Calculated properties

Ti2HfN3Cl3 (Pmmn, no. 59) (pair: Hf Ti) was studied in PET-MAD, in a cluster expansion on structures that the potential relaxed and DFT didn't (remark: not scaled to DFT), where its antisite fraction at 1000 K (MLIP cluster expansion scaled to DFT) equals 66.7 % and its DFT-scaled ordering energy (ML potential cluster expansion) equals -4 meV per atom.